First-principles data

TiC(100) grown on InP(100) by r2SCAN+rVV10 → shortest interatomic distance across the interface 1.77 Å, interface dipole Δ -0.726 eV
orthorhombic RbTlCl₂F₂ (Cmcm) by r2SCAN+rVV10 → electron m* (∥ b) 0.45 mₑ, a-axis electron effective mass 0.68 mₑ, electron mass parallel to the c-axis 0.91 mₑ